MnBiO₃ (space group Pm3̄m, cubic) by HSE06 (remark: another spin order may be lower) => magnetic moment 3.92 μB/formula unit
AlPO4 (space group I-43m) by r²SCAN => magnetic moment 0.00 μB/formula unit
Hf5CuSb2 (space group I4/mcm) by r²SCAN => magnetic moment 0.00 μB/formula unit
TaC (space group I4/mmm) by r²SCAN => magnetic moment 0.00 μB/formula unit
CaNiRhP₂ (space group I4/mmm, tetragonal) by r²SCAN => magnetic moment 0.00 μB/formula unit
Mn₂Co₅Sb (space group R3̄m, rhombohedral) by r²SCAN => magnetic moment 15.4 μB/formula unit
CsNaIn2Te4 (space group P4/mcc) by r2SCAN+rVV10 => magnetic moment 0.00 μB/formula unit
PbNb₂O₆ (space group Pnma, orthorhombic) by r²SCAN => magnetic moment 0.00 μB/formula unit
MoSeS (space group P-3m1) by HSE06+D3 => magnetic moment 0.00 μB/formula unit
Nb5Ga3 (space group I4/mcm) by r²SCAN => magnetic moment 0.00 μB/formula unit
AmZn₅ (space group P6/mmm, hexagonal) by r²SCAN => magnetic moment 0.00 μB/formula unit
V6CrRu5 (space group Immm) by r²SCAN => magnetic moment 3.15 μB/formula unit
Na₂VO₃ (space group C2/m, monoclinic) by r2SCAN+rVV10 (remark: the magnetic order is undecided) => magnetic moment 1.00 μB/formula unit
Cs₅TlSc₂(BO₃)₄ (space group P1̄, triclinic) by r²SCAN => magnetic moment 0.00 μB/formula unit
TaO(AsO₄) (space group Pca2₁, orthorhombic) by r²SCAN => magnetic moment 0.00 μB/formula unit
Sc3SiS2 (space group Cmcm) by r²SCAN => magnetic moment 0.00 μB/formula unit
CsGeOF (space group Pna21) by HSEsol => magnetic moment 0.00 μB/formula unit
Si₄SO₁₀ (space group C2, monoclinic) by r2SCAN+rVV10 => magnetic moment 0.00 μB/formula unit
NaMo₂O₄ (space group P1̄, triclinic) by r2SCAN+U => magnetic moment 0.00 μB/formula unit
B3 AlP by LAK => magnetic moment 0.00 μB/formula unit
Fe2PtNi (space group Pmmm) by r²SCAN => magnetic moment 6.95 μB/formula unit
murchisite (Cr₅S₆) by r²SCAN => magnetic moment 3.40 μB/formula unit
CrB-type ThPt by r2SCAN+rVV10 => magnetic moment 0.00 μB/formula unit
Sr₄ScO₅ (space group P1̄, triclinic) by r²SCAN => magnetic moment 0.00 μB/formula unit